Calculated properties

According to HSE12s, tetragonal Ca2 Sr1 Zn1 [P4/mmm, No. 123] has a unit cell volume of 150.6 Å³ and a number of formula units Z of 1.
According to MACE-MPA-0 (machine-learned potential), epsilon-Cu₃Sn [Pmmn, No. 59] has a conventional cell volume of 115.4 Å³, a number of formula units Z of 2 and a volume per atom of 14.43 Å³.
At the PBEsol level, orthorhombic ordered TlGaSe₀.₅S₁.₅ [Pma2, No. 28] shows a unit cell volume of 376.6 Å³ and a number of atoms in the cell of 16.
According to SevenNet-l3i5 (machine-learned potential), Rb2P2SO5 [Imm2] has a unit-cell volume of 445.6 Å³, a number of atoms in the cell of 20 and a volume per atom of 22.28 Å³.
At the PBEsol level, orthorhombic O5 Ta2 [Pmmn, No. 59] shows a volume of the conventional unit cell (14 atoms) of 193.9 Å³ and a volume per atom of 13.85 Å³.
According to SevenNet-l3i5 (machine-learned potential), orthorhombic Ba1 Ca1 F6 Hg1 [Imm2, No. 44] has a conventional cell volume (18 atoms) of 295.4 Å³ and a volume per atom of 16.41 Å³.
At the r2SCAN level, Ni2ZnGa2 [P-3m1] shows a volume of the unit cell (5 atoms) of 67.50 Å³ and a volume per atom of 13.50 Å³.
According to PBEsol, monoclinic Cu2 Hf1 S8 Zr2 [C2/m, No. 12] has a conventional cell volume of 505.3 Å³ and a number of formula units Z of 2.